Formula; Symmetry; Theory; Result
Li2B2O8H4; P21/c; r2SCAN+rVV10; "Vzz at the Li nucleus -0.052 ×10²¹ V/m²; ηQ(Li) 0.27; unsigned quadrupole coupling constant (QCC) of Li 0.050 MHz; highest-frequency Li NQR line 0.025 MHz; Vzz at the B nucleus -0.45 ×10²¹ V/m²; ηQ(B) 0.42"
In2CuNi5; Pbam; DFT-r2SCAN; "mean Bader charge on nickel atoms -0.19 e; mean Bader charge on copper atoms -0.08 e; mean Bader charge on indium atoms 0.53 e"